Crystal, Symmetry, Functional, Remark, Result
La2CoZrO6, Fm-3m, PBE, "not the ground state; doubtful: the run may have ended in a false, metastable or unconverged electronic or spin state", unit cell volume 529.0 Å³; number of atoms in the cell 40; volume per atom 13.23 Å³
Pb2Zn2SeTe3, "P-4m2, No. 115", PBEsol, -, unit cell volume 269.4 Å³; number of formula units Z 1; volume per atom 33.68 Å³
Nb2V2C3N, R-3m, HSE06, -, "volume of the unit cell (hexagonal axes, 24 atoms) 234.7 Å³; volume per atom 9.777 Å³"
Pd4Cu2Zn3, "P-3m1, No. 164", r²SCAN, -, unit cell volume (Z = 1) 122.1 Å³; volume per atom 13.57 Å³
Cd3S2Te, "Cmc2_1, No. 36", Stillinger-Weber (force field), -, cell volume 661.8 Å³; number of atoms in the cell 24; volume per atom 27.57 Å³
RbP3O8, P1, r²SCAN, -, unit-cell volume (12 atoms) 222.2 Å³; volume per atom 18.52 Å³
Rb2Sc6S9, P-31m, r²SCAN, -, unit cell volume 392.9 Å³; number of formula units Z 1; volume per atom 23.11 Å³
CaLa2Cu2O6, "I4/mmm, No. 139", r2SCAN+D3(BJ), -, volume of the unit cell (Z = 2) 277.1 Å³
WMoRuPt, "Pmmm, No. 47", SevenNet-0 (machine-learned potential), -, unit cell volume 61.21 Å³; number of atoms in the cell 4
InZnBi, "Cm, No. 8", HSE06, -, cell volume (Z = 4) 310.9 Å³
boron monoselenide (BSe), "P-3m1, No. 164", r2SCAN+D3(BJ), -, cell volume (Z = 2) 65.51 Å³; volume per atom 16.38 Å³
Nb6RhAu, Pm-3, PBEsol, -, conventional cell volume (Z = 1) 135.9 Å³